| Compound | Case | Functional | Lowest energy found relative to the nearest pair (charge -1, 3.85 Å apart) [eV] | Lowest energy found relative to the nearest pair (charge -1, 4.52 Å apart) [eV] | Lowest energy found relative to the nearest pair (charge -1, 5.45 Å apart) [eV] |
|---|---|---|---|---|---|
| elemental silicon-I | substitutional Al paired with substitutional Sn | DFT (r2SCAN) | -0.06 | -0.10 | -0.08 |